Computed values

## rhombohedral Ag3Br8HgK3 in R-3m
r2SCAN+rVV10 results
mean Bader charge on potassium atoms: 0.83 e
mean Bader charge on silver atoms: 0.54 e
mean Bader charge on mercury atoms: 0.76 e
mean Bader charge on bromine atoms: -0.61 e

## hexagonal BGe3Tb5 in P63/mcm
r2SCAN meta-GGA results
mean Bader charge on terbium atoms: 1.45 e
mean Bader charge on germanium atoms: -1.86 e
mean Bader charge on boron atoms: -1.67 e

## tetragonal MgTb2 in I4/mmm
r2SCAN meta-GGA results
mean Bader charge on terbium atoms: 0.32 e
mean Bader charge on magnesium atoms: -0.56 e

## BaPd4CuSb2 in R-3m
r2SCAN meta-GGA results
mean Bader charge on barium atoms: 1.28 e
mean Bader charge on palladium atoms: -0.49 e
mean Bader charge on copper atoms: 0.28 e
mean Bader charge on antimony atoms: 0.20 e

## monoclinic Al2AuHf2 in C2/m
r2SCAN meta-GGA results
mean Bader charge on hafnium atoms: 1.31 e
mean Bader charge on gold atoms: -2.92 e
mean Bader charge on aluminum atoms: 0.15 e

## Mg8PtSn2 in Immm
r2SCAN meta-GGA results
mean Bader charge on magnesium atoms: 1.45 e
mean Bader charge on platinum atoms: -5.25 e
mean Bader charge on tin atoms: -3.16 e

## TlSn2VF8 in P-1
r2SCAN+U results
mean Bader charge on thallium atoms: 0.83 e
mean Bader charge on tin atoms: 1.64 e
mean Bader charge on vanadium atoms: 2.13 e
mean Bader charge on fluorine atoms: -0.78 e

## tetragonal Cs3F7Sr2 in I4/mmm
r2SCAN meta-GGA results
mean Bader charge on cesium atoms: 0.91 e
mean Bader charge on strontium atoms: 1.69 e
mean Bader charge on fluorine atoms: -0.87 e

## orthorhombic AlCuPd4 in Cmmm
r2SCAN meta-GGA results
mean Bader charge on palladium atoms: -0.54 e
mean Bader charge on copper atoms: 0.20 e
mean Bader charge on aluminum atoms: 1.97 e

## tetragonal Cu2O2SeTeY2 in P4mm
r2SCAN meta-GGA results
mean Bader charge on yttrium atoms: 2.15 e
mean Bader charge on copper atoms: 0.29 e
mean Bader charge on oxygen atoms: -1.43 e
mean Bader charge on tellurium atoms: -0.95 e
mean Bader charge on selenium atoms: -1.07 e

## tetragonal F6K2MgZn in P4/mmm
r2SCAN meta-GGA results
mean Bader charge on potassium atoms: 0.89 e
mean Bader charge on magnesium atoms: 1.79 e
mean Bader charge on zinc atoms: 1.52 e
mean Bader charge on fluorine atoms: -0.85 e

## orthorhombic CeGd2O7Ta in Cmcm
r2SCAN+U results
mean Bader charge on cerium atoms: 2.15 e
mean Bader charge on gadolinium atoms: 2.17 e
mean Bader charge on tantalum atoms: 3.04 e
mean Bader charge on oxygen atoms: -1.36 e